Simulation summary

Within r2SCAN+rVV10, Tl3Bi2NpTe6 (C2/m, no. 12) is found to have a neptunium 6d occupation number per atom of 2.0, a neptunium 5f occupation number per atom of 4.2, a normalized first moment of the occupied Np 5f projected density of states about the VBM of -0.69 eV, a tellurium 5s occupation number per atom of 1.7, a normalized first moment of the occupied Te 5s projected density of states about the VBM of -10.85 eV and a tellurium 5p occupation number per atom of 4.4.
Sr2AgBi (P4/mmm, no. 123) (starting from P4/mmm structure 2) was studied in RPA@r2SCAN, where its enthalpy of formation equals -0.64 eV atom⁻¹.
TiVWCo (Imm2, no. 44) was studied in HSE06 hybrid DFT, where its average DOS within approximately ±0.4 eV of the Fermi level equals 0.390 states/eV per atom.
TiNbCP (P-3m1, no. 164) was studied in r2SCAN meta-GGA, where its free-carrier plasma energy without interband screening equals 2.83 eV, its minimum Drude plasma frequency over polarization directions equals 2.77 eV, its ħω of the lowest plasmon equals 21.38 eV, its solar-weighted absorptance of an optically thick sample equals 44 %, its daylight transmittance of a 10 nm film equals 23 % and its width of the photon-energy range with hyperbolic dispersion equals 0.00 eV.
Within r2SCAN+U, KFe(NO3)(PO4) (P-1, no. 2) is found to have a potassium 3p occupation number per atom of 6.0, a normalized first moment of the occupied K 3p projected density of states about the VBM of -11.44 eV, an iron 3d occupation number per atom of 5.6, a normalized first moment of the occupied Fe 3d projected density of states about the VBM of -5.60 eV, a phosphorus 3p occupation number per atom of 1.0 and a normalized first moment of the occupied P 3p projected density of states about the VBM of -5.00 eV.
LaAu2O4 (C2/c, no. 15) was studied in r2SCAN meta-GGA, where its average volume of lanthanum atoms by Bader partitioning equals 17.8 Å³, its average volume of gold atoms by Bader partitioning equals 16.7 Å³ and its average volume of oxygen atoms by Bader partitioning equals 11.8 Å³.
Within r2SCAN+rVV10, C8H19N2O2PS2 (P-1, no. 2) is found to have a ΔE_hull of 116 meV per atom, an E_coh of 4.18 eV atom⁻¹ and a ρ of 1.41 g/cm³.
V_Zr in Cu4Zr7S16 (R3m, no. 160) (Wyckoff 3a (0, 0, 0.81), at the chemical potential limit that most favors the defect) was studied in r2SCAN with HSE06 band edges (remark: further charges may be stable), where its defect formation energy at mid-gap equals 2.80 eV.
Within HSE06 hybrid DFT, Ba3Ca2Sb3 (P6_3/mcm, no. 193) is found to have a calculated electronic band gap of 0.15 eV.
Within GGA-PBEsol, TiTaCu2Ge4 (P4mm, no. 99) (remark: without LO-TO splitting) is found to have a highest-frequency Γ mode without LO–TO splitting of 272 1/cm.
BaMgH4 (Cmcm, no. 63) was studied in r2SCAN meta-GGA, where its ΔE_hull equals 5 meV per atom, its E_coh equals 2.69 eV atom⁻¹ and its ρ equals 3.40 g/cm³.
Nb2MoO6 (P-31c) was studied in PBEsol+DMFT, where its largest persistent d-electron local moment in the paramagnet equals 1.404 Bohr magnetons and its largest unscreened (instantaneous) d-shell local moment equals 2.060 Bohr magnetons.
Within r2SCAN+rVV10, PbFCl-type BaBrF (300 K) is found to have a lattice thermal conductivity (kL) of 3.0 W m-1 K-1, an isotope-pure lattice thermal conductivity (LTC) of 3.0 W m-1 K-1, a lattice thermal conductivity κL for 100 nm grains of 2.4 W m-1 K-1, a lattice component of thermal diffusivity of 1.9 mm²/s, a heat capacity at constant volume (Cv) of 1.59 MJ/(m³ K) and an anharmonic linewidth/frequency (heat-capacity-weighted, %) of 2.0.
N-type conduction in BaAg2SnS4 (I222, no. 23) was studied in HSE06 + SOC, where its max. power factor/τ (T = 300 K) equals 2.4 ×10¹⁰ W/(m K² s), its max. power factor/τ (T = 600 K) equals 6.3 ×10¹⁰ W/(m K² s) and its max. power factor/τ (T = 900 K) equals 11 ×10¹⁰ W/(m K² s).
Within PET-MAD-S 1.6 (machine-learned potential), Zn substituting for Al in GaAlPAs (Pmm2) (1 in 8) is found to have a substitutional energy of 0.92 eV.
Al2SSe2 (Cc) was studied in r2SCAN meta-GGA, where its static dielectric constant κ equals 8.1.
TaV3CN (Cm, no. 8) was studied in GGA-PBEsol (remark: doubtful: the cells may differ in a second way, such as a distortion that only some of them made, so their differences needn't come from the stated change), where its electron-phonon coupling constant λ equals 0.322 and its electronic mean free path ℓ at 300 K equals 6.384 nm.
Within r2SCAN+U, ilmenite-type MnTiO3 is found to have a calculated lowest direct bandgap of 2.70 eV.
Within r2SCAN meta-GGA, YZn2Ge2 (Cmcm, no. 63) is found to have a germanium 4p occupation number per atom of 3.0 and a Ge 4p-band center vs. EF (occupied states) of -2.66 eV.
Within r2SCAN+SOC, Sr2TiRuO6 (Fm-3m, no. 225) is found to have an average DOS within approximately ±0.4 eV of the Fermi level of 0.207 states/eV per atom, a maximum local spin moment of 1.432 Bohr magnetons and a maximum absolute site-resolved orbital moment m_orb of 0.030 Bohr magnetons.
Within r2SCAN+U+rVV10, CsTlCoCl4 (P2_1/m, no. 11) is found to have an enthalpy of formation of -1.47 eV atom⁻¹.
Within HSE06 hybrid DFT, Mo2(PO4)3 (P1, no. 1) is found to have a calculated electronic band gap of 1.16 eV.
Within r2SCAN+U, RaCoP2O7 (P-1, no. 2) is found to have a V/N of 13.7 Å³ per atom.
La4AlSi (R3m) was studied in r2SCAN meta-GGA, where its density of states at the Fermi energy equals 0.86 per eV per atom.
In4S3 (Pnnm, no. 58) (300 K) was studied in r2SCAN+rVV10, where its κ-weighted median phonon group velocity for transport along the least conductive direction equals 1.3 km/s and its median relaxation time of heat-carrying phonons along the lowest-κ direction equals 18 ps.
Within GGA-PBEsol, CaZn3Te4 (Pm, no. 6) is found to have a V/N of 31.3 Å³ per atom.
BaO2 (C2/m, no. 12) was studied in HSE06+BSE, where its EB of the lowest-lying direct exciton equals 1.056 eV and its 589 nm refractive index with excitonic contributions included equals 1.912. In the lab, BaO2 (I4/mmm) shows a refractive index of 1.85 (at 589 nm, greatest principal value).
P_S in PtS (P4_2/m, no. 84) (under the most favorable growth conditions for the defect) was studied in r2SCAN with HSE06 band edges, where its formation energy E_f of the defect with charge 0 for a Fermi level at the top of the valence band equals 1.32 eV and its formation energy E_f of the defect with charge -1 for a Fermi level at the top of the valence band equals 1.38 eV.
Within vdW-DF2, TiMo3 (Fm-3m, no. 225) (external pressure of 5 GPa) is found to have a V/N of 16.3 Å³ per atom.
BaNi2Si2 (P4/nmm, no. 129) was studied in r2SCAN meta-GGA, where its Fermi-level DOS projected onto Ba 5d orbitals (per eV per Ba atom) equals 0.39, its Fermi-level DOS projected onto Ni 3d orbitals (per eV per Ni atom) equals 0.43 and its Fermi-level DOS projected onto Si 3p orbitals (per eV per Si atom) equals 0.40.
Within r2SCAN+U, Ca2CoTiO6 (P2_1/c, no. 14) is found to have a principal component of the electric field gradient at the calcium site of -2.03 ×10²¹ V/m², a calcium electric field gradient (EFG) asymmetry parameter of 0.79, a size of the Ca NMR quadrupolar coupling CQ of 2.01 MHz, a highest Ca NQR frequency of 0.402 MHz, a principal component of the electric field gradient at the cobalt site of 13.3 ×10²¹ V/m² and a cobalt electric field gradient (EFG) asymmetry parameter of 0.27.
Within HSE06 hybrid DFT, AgAlSe2(110) (I-42d) with a MgGeAs2(110) (I-42d) overlayer, fit 2 (remark: this method missed its lab check) is found to have a valence band offset (MgGeAs2 relative to AgAlSe2) of 0.69 eV and a conduction band offset (MgGeAs2 relative to AgAlSe2) of -0.09 eV.